formula	symmetry	case	theory	remark	result
NaCrCl4	C2/c	-	r²SCAN + SOC	-	magnetic anisotropy constant K 0.014 MJ/m³; total spin magnetisation (μ₀M_spin) 0.25 T
MgSO3 (magnesium sulfite)	P21/c	-	DFT-r2SCAN	-	S 3p orbital occupancy per atom 2.1; normalized first moment of the occupied S 3p projected density of states about the VBM -5.31 eV; O 2p orbital occupancy per atom 5.0; normalized first moment of the occupied O 2p projected density of states about the VBM -3.68 eV
Ag5Al4Zn2	C2/m	-	DFT-r2SCAN	-	shortest Ag–Al bond length 2.67 Å; shortest Ag–Zn bond length 2.71 Å
SrMg2(PO4)2	P-3	-	DFT-r2SCAN	-	energy above the hull (EAH) 24 meV/atom; cohesive energy 5.60 eV atom⁻¹; ρ_calc 2.91 g/cc
CuZrF6 (copper(II) hexafluorozirconate)	I4/mmm	-	DFT-r2SCAN	-	mn* parallel to the (001) plane 1.1 mₑ
In0.6875Al0.0625Ga0.25As/In0.5Al0.25Ga0.25As0.3125P0.6875 interface (substrate: InP(001))	-	-	HSE06 + SOC	-	conduction band lineup (second layer measured from the first layer) 0.574 eV; valence band lineup (first layer measured from the second layer) 0.398 eV; calculated energy gap of the first layer 0.578 eV; calculated energy gap of the second layer 1.55 eV
H6Sr2Zn	P-3m1	-	DFT-r2SCAN	-	calculated Eg^dir 2.01 eV
C6H2O2N2Cl2	P-1	-	DFT-HSE06	-	calculated Eg^dir 2.55 eV; calculated band gap with SOC 2.49 eV
CrFe2Zn	Cmmm	-	DFT-r2SCAN	-	optical dielectric constant (real part, 633 nm) 2.5; ε″(633 nm) 24
CaIn3Bi4	C2/m	-	r²SCAN+rVV10	-	stiffness coefficient c11 56.5 GPa; stiffness coefficient c12 41.7 GPa; stiffness coefficient c13 37.6 GPa; stiffness coefficient c22 53.8 GPa; stiffness coefficient c23 43.7 GPa; stiffness coefficient c33 57.4 GPa
GaMgSb	Pnma	-	DFT-r2SCAN	-	average Mg Bader charge 1.55 e; average Ga Bader charge 0.08 e; average Sb Bader charge -1.63 e
BCCs	P-6m2	-	PET-OMAD-S (machine-learned potential)	-	G_VRH 100.4 GPa; Hill-averaged Young's modulus 235.8 GPa; elastic stiffness constant C11 370.5 GPa; elastic stiffness constant C12 106.3 GPa; elastic stiffness constant C13 0.84 GPa; elastic stiffness constant C33 209.1 GPa
O6RhSr2Ta	I4/m	Ta_{Rh} defect, growth conditions most conducive to defect formation	r²SCAN with HSE06 band edges	further charges may be stable	defect formation energy ΔHD,q (q = +2, EF = EV) -2.62 eV; defect formation energy ΔHD,q (q = +1, EF = EV) 0.03 eV
P21/m ZrSe3(001) on Fd-3m Si(110)	-	-	r²SCAN+rVV10	-	W_sep 0.797 J/m^2; smallest cross-interface atomic separation 2.44 Å; interfacial dipole energy 0.0777 eV
BaO(100) with a Pt(100) overlayer	-	-	r²SCAN+rVV10	-	smallest cross-interface atomic separation 2.21 Å; interfacial dipole energy 4.09 eV
La5NbN6	C2/m	-	DFT-r2SCAN	-	calculated energy band gap 0.00 eV